1. CdPb5S6 in C2/m, #12: r2SCAN+rVV10 volume of the conventional unit cell 604.6 Å³, number of atoms in the cell 24, volume per atom 25.19 Å³
2. NiMn in P-6m2, #187: SCAN (remark: not the ground state; doubtful) volume of the conventional unit cell 20.62 Å³, number of formula units Z 1
3. SnTi2 in P63/mmc, #194: r²SCAN volume of the conventional unit cell 109.0 Å³, number of formula units Z 2
4. AuLi2 in Fm-3m, #225: r²SCAN volume of the conventional unit cell (Z = 4) 227.6 Å³, volume per atom 18.97 Å³
5. NiAl3Zr2 in R-3m, #166: BEEF-vdW volume of the conventional unit cell (hexagonal axes, Z = 3) 301.7 Å³
6. WZ indium monophosphide: Vashishta (force field) volume of the conventional unit cell (4 atoms) 103.4 Å³, volume per atom 25.84 Å³
7. Li4O in Pmmn, #59: r²SCAN volume of the conventional unit cell 1067 Å³, number of formula units Z 16
8. CsCl-type LaIn in Pm-3m: SevenNet-0 (machine-learned potential) volume of the conventional unit cell (2 atoms) 62.07 Å³
9. Pt3Nb in I4/mmm, #139: r²SCAN volume of the conventional unit cell 125.1 Å³, number of formula units Z 2
10. Mg3SrS4 in P4/mmm, #123: PET-OMat-S (machine-learned potential) volume of the conventional unit cell 166.7 Å³, number of formula units Z 1, volume per atom 20.83 Å³
11. MnCo7 in Fm-3m: PBEsol volume of the conventional unit cell 336.3 Å³, number of atoms in the cell 32, volume per atom 10.51 Å³
12. ordered Ge0.5Si0.5N in Pna21, #33: r²SCAN volume of the conventional unit cell (16 atoms) 218.7 Å³
13. GaCd5Mg12Se6S12 in Cm, #8: HSEsol volume of the conventional unit cell 3465 Å³, number of atoms in the cell 144
14. Tl2SbBi in R3m: r²SCAN volume of the conventional unit cell (hexagonal axes, Z = 3) 472.1 Å³
15. RuCa2Ge2 in C2/m, #12: r2SCAN+rVV10 volume of the conventional unit cell (Z = 4) 427.6 Å³
16. PbHg4Se2Te3 in R3m, #160: WC volume of the conventional unit cell (hexagonal axes, Z = 3) 1058 Å³, volume per atom 35.26 Å³